TiAlMo<sub>5</sub> [Fmm2]
functional: HSE12
cell volume per atom: 15.4 Å³ per atom

Ti<sub>6</sub>Ru<sub>5</sub>Ga [Immm]
functional: r2SCAN
mean Bader charge on titanium atoms: 1.41 e
mean Bader charge on ruthenium atoms: -1.54 e
mean Bader charge on gallium atoms: -0.77 e

Ta5Pt [C2/m], (110) surface, 9.5 Å film
functional: MACE-MPA-0 (machine-learned potential)
surface energy γ: 2.57 J m-2

NiIr<sub>3</sub> [R-3m]
functional: r2SCAN
Ni 3d contribution to N(E<sub>F</sub>) in states per eV per Ni atom: 1.25
Ir 5d contribution to N(E<sub>F</sub>) in states per eV per Ir atom: 0.83